Sn incorporated in Si(001) under Cl exposure with Δμ(Cl) = −0.06 eV by r2SCAN meta-GGA → surface energy γ 0.438 J m-2, distance to the nearest boundary in the phase diagram 0.94 eV, energy change on segregation -0.110 eV